1. TiSnPtSe6 (P3m1): sX-LDA conventional cell volume 202.4 Å³, number of formula units Z 1
2. Sc4FeCo3 (P4/mmm, #123): DFT (PBEsol) conventional cell volume (Z = 1) 115.9 Å³
3. MnCo5Ga2 (I4/mmm, #139): r2SCAN meta-GGA conventional cell volume 185.8 Å³, number of atoms in the cell 16
4. MgAl2TiO6 (R-3, #148): rigid-ion Morse (force field) conventional cell volume (hexagonal axes) 300.5 Å³, number of formula units Z 3
5. Ge5S4Se (C2/m, #12): DFT (PBEsol) conventional cell volume 390.2 Å³, number of formula units Z 2, volume per atom 19.51 Å³
6. InGaAsSb (R3m, #160): DFT (PBE) conventional cell volume (hexagonal axes) 357.3 Å³, number of formula units Z 3
7. BaYON (Pca21, #29): r2SCAN meta-GGA conventional cell volume (16 atoms) 335.8 Å³, volume per atom 20.99 Å³
8. KSn2VBr8 (P-1, #2): r2SCAN+U+rVV10 conventional cell volume 379.2 Å³, number of formula units Z 1
9. LiPr(CO3)2 (C2/c, #15): r2SCAN meta-GGA conventional cell volume 442.8 Å³, number of atoms in the cell 40
10. ε-InSe (P-6m2, #187): PET-OMAD-S+D3(BJ) (machine-learned potential) conventional cell volume (8 atoms) 218.5 Å³
11. antiperovskite Ca3NSb: PET-OMAD-S (machine-learned potential) conventional cell volume 110.7 Å³, number of atoms in the cell 5
12. HgCrF6 (R-3): r2SCAN+U conventional cell volume (hexagonal axes, Z = 3) 324.5 Å³